Calculations on Si:H glass (78 at.% Si and 22 at.% H, density 2.163 g/cm³) with r²SCAN+rVV10 (remark: a learned potential made the glass) yield a Young's modulus E of 90.7 GPa, a mean coordination number of 3.99, an average bond length d_avg of 2.343 Å, a per-atom formation energy of 0.225 eV atom⁻¹ and a P of 1.9 GPa.
Calculations on C:H glass (87 at.% C and 13 at.% H, density 2.277 g/cm³) with r²SCAN+rVV10 (remark: a learned potential made the glass) yield a Young's modulus E of 286.913 GPa, a mean coordination number of 3.273, an average bond length d_avg of 1.463 Å, a per-atom formation energy of 0.446 eV atom⁻¹ and a P of 2.247 GPa.
With r²SCAN+rVV10, we obtain for amorphous C62H38 at 2.110 g/cm³ (remark: a learned potential made the glass) a Young's modulus E of 197.749 GPa, a mean coordination number of 3.430, an average bond length d_avg of 1.473 Å, a per-atom formation energy of 0.188 eV atom⁻¹ and a P of 13.133 GPa.
Calculations on amorphous C51Si32N17 at 2.909 g/cm³ with r²SCAN+rVV10 (remark: a learned potential made the glass) yield a Young's modulus E of 296.082 GPa, a mean coordination number of 3.560, an average bond length d_avg of 1.741 Å, a per-atom formation energy of 0.053 eV atom⁻¹ and a P of 0.406 GPa.
Calculations on SbTe4 glass with r²SCAN+rVV10 (remark: a learned potential made the glass) yield a Young's modulus E of 19.8 GPa, a mean coordination number of 2.51 and a per-atom formation energy of 0.0592 eV atom⁻¹.